Calculated properties

Ca3Ni2Sn3 (space group Cmcm) was studied in r²SCAN, where its plasma frequency equals 3.35 eV, its rms Fermi velocity equals 3.79 ×10⁵ m/s, its resistivity times mean free path equals 18.6 ×10⁻¹⁶ Ω m², its lowest plasma frequency equals 2.70 eV, its highest plasma frequency equals 4.27 eV and its resistivity times mean free path along best axis equals 12.2 ×10⁻¹⁶ Ω m².

Ca2YCu9 (space group R-3m) was studied in r²SCAN, where its plasma frequency equals 4.13 eV, its rms Fermi velocity equals 4.42 ×10⁵ m/s, its resistivity times mean free path equals 14.9 ×10⁻¹⁶ Ω m², its lowest plasma frequency equals 3.94 eV, its highest plasma frequency equals 4.47 eV and its resistivity times mean free path along best axis equals 13.2 ×10⁻¹⁶ Ω m².

Within r²SCAN, Ca3Ni6PtB2 (space group R-3m) is found to have a plasma frequency of 2.18 eV, a rms Fermi velocity of 3.71 ×10⁵ m/s, a resistivity times mean free path of 41.5 ×10⁻¹⁶ Ω m², a lowest plasma frequency of 1.81 eV, a highest plasma frequency of 2.78 eV and a resistivity times mean free path along best axis of 27.6 ×10⁻¹⁶ Ω m².

NaLiRhO3 (space group C2/m) was studied in r²SCAN, where its plasma frequency equals 0.99 eV, its rms Fermi velocity equals 0.80 ×10⁵ m/s, its resistivity times mean free path equals 43.9 ×10⁻¹⁶ Ω m², its lowest plasma frequency equals 0.74 eV, its highest plasma frequency equals 1.17 eV and its resistivity times mean free path along best axis equals 34.9 ×10⁻¹⁶ Ω m².

CuMg6CoO8 (space group P4/mmm) was studied in r2SCAN+U, where its plasma frequency equals 1.77 eV, its rms Fermi velocity equals 4.35 ×10⁵ m/s, its resistivity times mean free path equals 70.5 ×10⁻¹⁶ Ω m², its lowest plasma frequency equals 0.51 eV, its highest plasma frequency equals 2.14 eV and its resistivity times mean free path along best axis equals 48.6 ×10⁻¹⁶ Ω m².

Ti2Fe3 (space group I4/mmm) was studied in r²SCAN, where its plasma frequency equals 3.98 eV, its rms Fermi velocity equals 3.53 ×10⁵ m/s, its resistivity times mean free path equals 12.0 ×10⁻¹⁶ Ω m², its lowest plasma frequency equals 3.90 eV, its highest plasma frequency equals 4.01 eV and its resistivity times mean free path along best axis equals 11.2 ×10⁻¹⁶ Ω m².

Within r²SCAN, Y8CP3S3 (space group R-3m) is found to have a plasma frequency of 3.29 eV, a rms Fermi velocity of 5.30 ×10⁵ m/s, a resistivity times mean free path of 25.9 ×10⁻¹⁶ Ω m², a lowest plasma frequency of 3.29 eV, a highest plasma frequency of 3.30 eV and a resistivity times mean free path along best axis of 25.7 ×10⁻¹⁶ Ω m².

LaIrPdSb2 (space group P4/nmm) was studied in r²SCAN, where its plasma frequency equals 4.32 eV, its rms Fermi velocity equals 6.36 ×10⁵ m/s, its resistivity times mean free path equals 17.5 ×10⁻¹⁶ Ω m², its lowest plasma frequency equals 2.86 eV, its highest plasma frequency equals 4.88 eV and its resistivity times mean free path along best axis equals 13.8 ×10⁻¹⁶ Ω m².

Within r²SCAN, Pd13Ge2 (space group P-1) is found to have a plasma frequency of 3.69 eV, a rms Fermi velocity of 3.46 ×10⁵ m/s, a resistivity times mean free path of 14.4 ×10⁻¹⁶ Ω m², a lowest plasma frequency of 3.36 eV, a highest plasma frequency of 3.95 eV and a resistivity times mean free path along best axis of 12.7 ×10⁻¹⁶ Ω m².

Nb4RhPt3 (space group C2/m) was studied in r²SCAN, where its plasma frequency equals 6.36 eV, its rms Fermi velocity equals 6.51 ×10⁵ m/s, its resistivity times mean free path equals 8.33 ×10⁻¹⁶ Ω m², its lowest plasma frequency equals 5.73 eV, its highest plasma frequency equals 6.75 eV and its resistivity times mean free path along best axis equals 7.34 ×10⁻¹⁶ Ω m².

Within r²SCAN, Sr3Zn9Al2 (space group Immm) is found to have a plasma frequency of 4.05 eV, a rms Fermi velocity of 5.94 ×10⁵ m/s, a resistivity times mean free path of 19.7 ×10⁻¹⁶ Ω m², a lowest plasma frequency of 3.29 eV, a highest plasma frequency of 4.93 eV and a resistivity times mean free path along best axis of 13.3 ×10⁻¹⁶ Ω m².

YbUTe4 (space group Imm2) was studied in r2SCAN+rVV10, where its plasma frequency equals 1.79 eV, its rms Fermi velocity equals 1.76 ×10⁵ m/s, its resistivity times mean free path equals 54.1 ×10⁻¹⁶ Ω m², its lowest plasma frequency equals 0.31 eV, its highest plasma frequency equals 3.04 eV and its resistivity times mean free path along best axis equals 22.9 ×10⁻¹⁶ Ω m².

Within r²SCAN, Ca2MgIr2Al (space group Ibam) is found to have a plasma frequency of 3.09 eV, a rms Fermi velocity of 5.62 ×10⁵ m/s, a resistivity times mean free path of 32.3 ×10⁻¹⁶ Ω m², a lowest plasma frequency of 2.36 eV, a highest plasma frequency of 3.46 eV and a resistivity times mean free path along best axis of 26.6 ×10⁻¹⁶ Ω m².

Ca2Ir3In9 (space group Cmcm) was studied in r²SCAN, where its plasma frequency equals 3.03 eV, its rms Fermi velocity equals 4.29 ×10⁵ m/s, its resistivity times mean free path equals 24.9 ×10⁻¹⁶ Ω m², its lowest plasma frequency equals 2.38 eV, its highest plasma frequency equals 3.38 eV and its resistivity times mean free path along best axis equals 21.4 ×10⁻¹⁶ Ω m².

Within r²SCAN, Mn3Pd2Au6 (space group C2/m) is found to have a plasma frequency of 5.06 eV, a rms Fermi velocity of 7.74 ×10⁵ m/s, a resistivity times mean free path of 16.0 ×10⁻¹⁶ Ω m², a lowest plasma frequency of 4.76 eV, a highest plasma frequency of 5.47 eV and a resistivity times mean free path along best axis of 15.0 ×10⁻¹⁶ Ω m².

HfAuIn (space group I4/mmm) was studied in r²SCAN, where its plasma frequency equals 4.59 eV, its rms Fermi velocity equals 8.60 ×10⁵ m/s, its resistivity times mean free path equals 20.7 ×10⁻¹⁶ Ω m², its lowest plasma frequency equals 2.90 eV, its highest plasma frequency equals 5.24 eV and its resistivity times mean free path along best axis equals 16.0 ×10⁻¹⁶ Ω m².